{"formula": "NaNF", "sg": "P2₁/c, no. 14", "xc": "r²SCAN", "hole mass (along c) [m_e]": 2.1, "hole mass (along b) [m_e]": 10}
{"formula": "Cs3CaZn2F9", "sg": "P-3m1", "xc": "r²SCAN", "hole mass (in the ab plane) [m_e]": 4.0, "hole mass (along c) [m_e]": 5.1}
{"formula": "YAg₃Cl₆", "sg": "R3̄, no. 148", "xc": "r²SCAN+rVV10", "hole mass (in the ab plane) [m_e]": 3.0, "hole mass (along c) [m_e]": 6.4}
{"formula": "TaO(AsO4)", "sg": "Pnma", "xc": "r²SCAN", "hole mass (along b) [m_e]": 0.96, "hole mass (along c) [m_e]": 18, "hole mass (along a) [m_e]": 29}